Sc2IrO6 (P321, #150), double counting: following, bands: r2scan, kelvin: 600
functional: r2SCAN+DMFT at 600 K
magnetic ions' share of the states at the poorer edge of the gap by DMFT, taken as 0 if there is no gap or a wide band sets it: 0.00 %

La2Fe3Si4 (Cmcm, #63), double counting: fixed, bands: pbesol, kelvin: 600
functional: PBEsol+DMFT at 600 K with a fixed double counting
magnetic ions' share of the states at the poorer edge of the gap by DMFT, taken as 0 if there is no gap or a wide band sets it: 0.00 %

TiMoGe (Pnma, #62), double counting: fixed, bands: pbesol, kelvin: 600
functional: PBEsol+DMFT at 600 K with a fixed double counting
magnetic ions' share of the states at the poorer edge of the gap by DMFT, taken as 0 if there is no gap or a wide band sets it: 0.00 %

TiFeSb (F-43m)
functional: r2SCAN+DMFT at 600 K with a fixed double counting
magnetic ions' share of the states at the poorer edge of the gap by DMFT, taken as 0 if there is no gap or a wide band sets it: 0.00 %

Ta2MoFe6 (P63/mmc, #194), double counting: fixed, bands: pbesol, kelvin: 600
functional: PBEsol+DMFT at 600 K with a fixed double counting
magnetic ions' share of the states at the poorer edge of the gap by DMFT, taken as 0 if there is no gap or a wide band sets it: 0.00 %

NiMoCl6 (R-3, #148), u: 6.5, double counting: following, kelvin: 600
functional: PBEsol+DMFT at 600 K with U = 6.5 eV
magnetic ions' share of the states at the poorer edge of the gap by DMFT, taken as 0 if there is no gap or a wide band sets it: 0.00 %

Ti3Co2Ga3 (P-62m)
functional: PBEsol+DMFT at 600 K with a fixed double counting
magnetic ions' share of the states at the poorer edge of the gap by DMFT, taken as 0 if there is no gap or a wide band sets it: 0.00 %

CoSn (R-3m, #166), double counting: fixed, bands: pbesol, kelvin: 600
functional: PBEsol+DMFT at 600 K with a fixed double counting
magnetic ions' share of the states at the poorer edge of the gap by DMFT, taken as 0 if there is no gap or a wide band sets it: 0.00 %

Pd2CoSi (Pnma, #62), double counting: fixed, bands: pbesol, kelvin: 600
functional: PBEsol+DMFT at 600 K with a fixed double counting
magnetic ions' share of the states at the poorer edge of the gap by DMFT, taken as 0 if there is no gap or a wide band sets it: 0.00 %

B2 TiCo (Pm-3m), double counting: fixed, bands: pbesol, kelvin: 600
functional: PBEsol+DMFT at 600 K with a fixed double counting
magnetic ions' share of the states at the poorer edge of the gap by DMFT, taken as 0 if there is no gap or a wide band sets it: 0.00 %

Fe3NS2 (C2, #5), double counting: fixed, bands: pbesol, kelvin: 600
functional: PBEsol+DMFT at 600 K with a fixed double counting
magnetic ions' share of the states at the poorer edge of the gap by DMFT, taken as 0 if there is no gap or a wide band sets it: 0.00 %
mean lasting moment of the Fe atoms by DMFT: 2.47 μB

Ti2WMo2Mn6In (Immm, #71), double counting: fixed, bands: pbesol, kelvin: 600
functional: PBEsol+DMFT at 600 K with a fixed double counting
magnetic ions' share of the states at the poorer edge of the gap by DMFT, taken as 0 if there is no gap or a wide band sets it: 0.00 %